First-principles data

- RuAlO3 in C2/m: DFT (r2SCAN) unit cell volume 210.6 Å³, number of atoms in the cell 20, volume per atom 10.53 Å³
- GaSb: DFT (r2SCAN) unit cell volume 230.8 Å³, number of formula units Z 4
- TlLiSSe in Cc: r2SCANh unit cell volume (Z = 4) 404.5 Å³
- ZrNS in R-3m: DFT (r2SCAN) unit cell volume (hexagonal axes, 18 atoms) 286.4 Å³
- NH4SbCl6 in C2/c: r2SCAN+rVV10 cell volume (48 atoms) 868.8 Å³
- GaBe2AgTe4 in I-42m: HSE06+D3 volume of the unit cell (16 atoms) 400.2 Å³, volume per atom 25.01 Å³
- Ba2Ag2S2Se in C2/m: DFT (r2SCAN) conventional cell volume (14 atoms) 400.0 Å³
- MgHf23C12N12 in Pm: DFT (r2SCAN) unit cell volume 577.4 Å³, number of formula units Z 1, volume per atom 12.03 Å³
- NbWS4 in P2/m: r2SCAN+D3(BJ) conventional cell volume 112.7 Å³, number of formula units Z 1
- Mg2SeS in Cm: DFT (PBEsol) conventional cell volume 582.1 Å³, number of formula units Z 6
- Sr2Cu6As5 in I4/mmm: DFT (r2SCAN) cell volume 463.1 Å³, number of atoms in the cell 26, volume per atom 17.81 Å³
- SiGe7 in P-43m: DFT (PBEsol) cell volume V 181.4 Å³, number of formula units Z 1
- K15N16HO16F32 in Cm: r2SCANh cell volume V 2490 Å³, number of formula units Z 2
- Au6CuPd in I4/mmm: DFT (r2SCAN) unit cell volume (16 atoms) 264.6 Å³, volume per atom 16.53 Å³
- GaCrMn2O6 in R3: DFT (r2SCAN) unit cell volume (hexagonal axes) 297.7 Å³, number of formula units Z 3
- anatase HfO2: DFT (r2SCAN) unit cell volume 165.8 Å³, number of formula units Z 4